Task: estimate the DFT-HSE06 result for migration of the Ca interstitial in alumina [R3̄c, no. 167] (corundum, charge state +2).
Answer: 3D migration barrier 3.10 eV